Sc₂GeSb₂Te₇ [P3̄m1] / SCAN+rVV10 / hole eff. mass (directional harmonic avg.): 0.378 m0
K3RbBeSb2 [R3m] / LDA+SOC / hole eff. mass (directional harmonic avg.): 1.755 m0
C₁₂H₆S₆ [C2/c], in the unit cell of C₁₂H₆Se₆ / HSE06+D3(BJ) (remark: doubtful) / hole eff. mass (directional harmonic avg.): 4.206 m0
Ga₂InBAsP₃ [Cm] / GGA-PBEsol (remark: doubtful: the gap is so narrow that the bands may be inverted) / hole eff. mass (directional harmonic avg.): 0.158 m0